First-principles data

ordered Ba0.5Ca0.5GaAl (space group P-3m1) by r2SCAN => zz component of the Ba electric-field-gradient tensor in its principal axis system -6.80 ×10²¹ V/m², EFG asymmetry (Ba) 0.00, abs(CQ) for Ba 38.8 MHz, highest pure quadrupole resonance frequency of barium 19.4 MHz, zz component of the Ca electric-field-gradient tensor in its principal axis system -0.14 ×10²¹ V/m², EFG asymmetry (Ca) 0.00
CaMg2BiP (space group P3m1) by r2SCAN+rVV10 => zz component of the Ca electric-field-gradient tensor in its principal axis system 0.03 ×10²¹ V/m², EFG asymmetry (Ca) 0.00, abs(CQ) for Ca 0.030 MHz, highest pure quadrupole resonance frequency of calcium 0.006 MHz, zz component of the Bi electric-field-gradient tensor in its principal axis system 22.6 ×10²¹ V/m², EFG asymmetry (Bi) 0.00
NiPd8Au2 (space group P-1) by r2SCAN => zz component of the Ni electric-field-gradient tensor in its principal axis system 2.11 ×10²¹ V/m², EFG asymmetry (Ni) 0.42, abs(CQ) for Ni 8.28 MHz, highest pure quadrupole resonance frequency of nickel 4.26 MHz
Mg2Pd4Al3 (space group C2/m) by r2SCAN => zz component of the Mg electric-field-gradient tensor in its principal axis system 1.06 ×10²¹ V/m², EFG asymmetry (Mg) 0.00, abs(CQ) for Mg 5.09 MHz, highest pure quadrupole resonance frequency of magnesium 1.53 MHz
ThNi2H2 (space group P6/mmm) by r2SCAN => zz component of the Th electric-field-gradient tensor in its principal axis system 41.5 ×10²¹ V/m², EFG asymmetry (Th) 0.00, abs(CQ) for Th 3125 MHz, highest pure quadrupole resonance frequency of thorium 937 MHz, zz component of the Ni electric-field-gradient tensor in its principal axis system 3.36 ×10²¹ V/m², EFG asymmetry (Ni) 0.00
Li2AcInS4 (space group I-42m) by r2SCAN => zz component of the Li electric-field-gradient tensor in its principal axis system 0.24 ×10²¹ V/m², EFG asymmetry (Li) 0.00, abs(CQ) for Li 0.237 MHz, highest pure quadrupole resonance frequency of lithium 0.118 MHz, zz component of the In electric-field-gradient tensor in its principal axis system 0.78 ×10²¹ V/m², EFG asymmetry (In) 0.00
neodymium oxybromide (NdOBr) (space group P4/nmm) by r2SCAN => zz component of the O electric-field-gradient tensor in its principal axis system 0.61 ×10²¹ V/m², EFG asymmetry (O) 0.00, abs(CQ) for O 0.376 MHz, highest pure quadrupole resonance frequency of oxygen 0.113 MHz, zz component of the Br electric-field-gradient tensor in its principal axis system -6.19 ×10²¹ V/m², EFG asymmetry (Br) 0.00
Zr5Ti2In5 (space group C2/m) by r2SCAN => zz component of the Ti electric-field-gradient tensor in its principal axis system 1.16 ×10²¹ V/m², EFG asymmetry (Ti) 0.42, abs(CQ) for Ti 6.95 MHz, highest pure quadrupole resonance frequency of titanium 1.46 MHz
marcasite iron(II) disulfide (space group Pnnm) by r2SCAN => zz component of the Fe electric-field-gradient tensor in its principal axis system -2.54 ×10²¹ V/m², EFG asymmetry (Fe) 0.81, zz component of the S electric-field-gradient tensor in its principal axis system 16.1 ×10²¹ V/m², EFG asymmetry (S) 0.21, abs(CQ) for S 27.0 MHz, highest pure quadrupole resonance frequency of sulfur 13.6 MHz
Ba2Sr6Ag (space group Fm-3m) by r2SCAN => zz component of the Ba electric-field-gradient tensor in its principal axis system 0.00 ×10²¹ V/m², zz component of the Ag electric-field-gradient tensor in its principal axis system 0.00 ×10²¹ V/m²
Sr2Pd4Ge3As (space group P-4m2) by r2SCAN => zz component of the Sr electric-field-gradient tensor in its principal axis system -0.95 ×10²¹ V/m², EFG asymmetry (Sr) 0.31, abs(CQ) for Sr 6.99 MHz, highest pure quadrupole resonance frequency of strontium 1.16 MHz, zz component of the As electric-field-gradient tensor in its principal axis system -11.3 ×10²¹ V/m², EFG asymmetry (As) 0.00
SrCuAgAs2 (space group P4/nmm) by r2SCAN => zz component of the Sr electric-field-gradient tensor in its principal axis system 1.58 ×10²¹ V/m², EFG asymmetry (Sr) 0.00, abs(CQ) for Sr 11.7 MHz, highest pure quadrupole resonance frequency of strontium 1.94 MHz, zz component of the Cu electric-field-gradient tensor in its principal axis system 0.82 ×10²¹ V/m², EFG asymmetry (Cu) 0.00
LiYCoF6 (space group P42nm) by r2SCAN+U => zz component of the Co electric-field-gradient tensor in its principal axis system -9.82 ×10²¹ V/m², EFG asymmetry (Co) 0.13, abs(CQ) for Co 99.8 MHz, highest pure quadrupole resonance frequency of cobalt 21.3 MHz
K3Ac(PO4)2 (space group P21/m) by r2SCAN => zz component of the Ac electric-field-gradient tensor in its principal axis system -24.8 ×10²¹ V/m², EFG asymmetry (Ac) 0.90
La2Rh3Au4 (space group Fmmm) by r2SCAN => zz component of the La electric-field-gradient tensor in its principal axis system 10.4 ×10²¹ V/m², EFG asymmetry (La) 0.11, abs(CQ) for La 51.9 MHz, highest pure quadrupole resonance frequency of lanthanum 11.1 MHz
PdCuAgAu (space group P4mm) by r2SCAN => zz component of the Pd electric-field-gradient tensor in its principal axis system 2.41 ×10²¹ V/m², EFG asymmetry (Pd) 0.00, abs(CQ) for Pd 38.4 MHz, highest pure quadrupole resonance frequency of palladium 11.5 MHz, zz component of the Cu electric-field-gradient tensor in its principal axis system -0.32 ×10²¹ V/m², EFG asymmetry (Cu) 0.00
Ca2AlSn2 (space group C2/m) by r2SCAN => zz component of the Al electric-field-gradient tensor in its principal axis system -0.29 ×10²¹ V/m², EFG asymmetry (Al) 0.50, abs(CQ) for Al 1.01 MHz, highest pure quadrupole resonance frequency of aluminum 0.290 MHz
Pd3Cu (space group Pm-3m) by r2SCAN => zz component of the Pd electric-field-gradient tensor in its principal axis system 1.29 ×10²¹ V/m², EFG asymmetry (Pd) 0.00, abs(CQ) for Pd 20.6 MHz, highest pure quadrupole resonance frequency of palladium 6.18 MHz, zz component of the Cu electric-field-gradient tensor in its principal axis system 0.00 ×10²¹ V/m²
Bi2CoTiO6 (space group Pm) by r2SCAN+U => zz component of the Co electric-field-gradient tensor in its principal axis system -8.32 ×10²¹ V/m², EFG asymmetry (Co) 0.28, abs(CQ) for Co 84.5 MHz, highest pure quadrupole resonance frequency of cobalt 18.0 MHz, zz component of the Ti electric-field-gradient tensor in its principal axis system -1.12 ×10²¹ V/m², EFG asymmetry (Ti) 0.98
NiRhCu2 (space group C2/m) by r2SCAN => zz component of the Cu electric-field-gradient tensor in its principal axis system -0.65 ×10²¹ V/m², EFG asymmetry (Cu) 0.95, abs(CQ) for Cu 3.48 MHz, highest pure quadrupole resonance frequency of copper 1.98 MHz
BaLaAl2Ge (space group Cmcm) by r2SCAN => zz component of the Ba electric-field-gradient tensor in its principal axis system -2.24 ×10²¹ V/m², EFG asymmetry (Ba) 0.41, abs(CQ) for Ba 12.8 MHz, highest pure quadrupole resonance frequency of barium 6.58 MHz, zz component of the La electric-field-gradient tensor in its principal axis system -3.63 ×10²¹ V/m², EFG asymmetry (La) 0.16
Gd2USe5 (space group Pnma) by r2SCAN => zz component of the Gd electric-field-gradient tensor in its principal axis system 7.24 ×10²¹ V/m², EFG asymmetry (Gd) 0.90, abs(CQ) for Gd 222 MHz, highest pure quadrupole resonance frequency of gadolinium 125 MHz
PdPt2Au9 (space group P4/mmm) by r2SCAN => zz component of the Pd electric-field-gradient tensor in its principal axis system 0.02 ×10²¹ V/m²
Ca2FePt2 (space group Immm) by r2SCAN => zz component of the Ca electric-field-gradient tensor in its principal axis system -3.14 ×10²¹ V/m², EFG asymmetry (Ca) 0.80, abs(CQ) for Ca 3.09 MHz, highest pure quadrupole resonance frequency of calcium 0.618 MHz, zz component of the Fe electric-field-gradient tensor in its principal axis system -4.68 ×10²¹ V/m²
Rb2Au2PaTe4 (space group C2/m) by r2SCAN+rVV10 => zz component of the Rb electric-field-gradient tensor in its principal axis system 1.07 ×10²¹ V/m², abs(CQ) for Rb 3.44 MHz, highest pure quadrupole resonance frequency of rubidium 1.98 MHz
Sc2Co3Ru (space group P63/mmc) by r2SCAN => zz component of the Sc electric-field-gradient tensor in its principal axis system 0.63 ×10²¹ V/m², EFG asymmetry (Sc) 0.00, abs(CQ) for Sc 3.35 MHz, highest pure quadrupole resonance frequency of scandium 0.719 MHz, zz component of the Co electric-field-gradient tensor in its principal axis system 2.18 ×10²¹ V/m², EFG asymmetry (Co) 0.68
CsRbPbSe2 (space group C2/m) by r2SCAN+rVV10 => zz component of the Cs electric-field-gradient tensor in its principal axis system -11.3 ×10²¹ V/m², EFG asymmetry (Cs) 0.05, abs(CQ) for Cs 0.939 MHz, highest pure quadrupole resonance frequency of cesium 0.201 MHz, zz component of the Rb electric-field-gradient tensor in its principal axis system -4.05 ×10²¹ V/m², EFG asymmetry (Rb) 0.05
K2MnS3 (space group Cmcm) by r2SCAN+rVV10 => zz component of the K electric-field-gradient tensor in its principal axis system 1.74 ×10²¹ V/m², EFG asymmetry (K) 0.71, abs(CQ) for K 2.53 MHz, highest pure quadrupole resonance frequency of potassium 1.37 MHz, zz component of the Mn electric-field-gradient tensor in its principal axis system -1.78 ×10²¹ V/m²
KFeCr2O8 (space group C2/m) by r2SCAN+U => zz component of the Cr electric-field-gradient tensor in its principal axis system 0.86 ×10²¹ V/m², EFG asymmetry (Cr) 0.55, abs(CQ) for Cr 3.13 MHz, highest pure quadrupole resonance frequency of chromium 1.64 MHz
Pd3Pb2S2 (space group R-3m) by r2SCAN => zz component of the S electric-field-gradient tensor in its principal axis system 0.40 ×10²¹ V/m², EFG asymmetry (S) 0.00, abs(CQ) for S 0.665 MHz, highest pure quadrupole resonance frequency of sulfur 0.333 MHz
Ti4AgN2 (space group Cmcm) by r2SCAN => zz component of the Ag electric-field-gradient tensor in its principal axis system 7.44 ×10²¹ V/m², EFG asymmetry (Ag) 0.77, zz component of the N electric-field-gradient tensor in its principal axis system 0.05 ×10²¹ V/m², EFG asymmetry (N) 0.52, abs(CQ) for N 0.026 MHz, highest pure quadrupole resonance frequency of nitrogen 0.023 MHz
Hf3Ni2Zn9 (space group Immm) by r2SCAN => zz component of the Ni electric-field-gradient tensor in its principal axis system 2.68 ×10²¹ V/m², EFG asymmetry (Ni) 0.42, abs(CQ) for Ni 10.5 MHz, highest pure quadrupole resonance frequency of nickel 5.41 MHz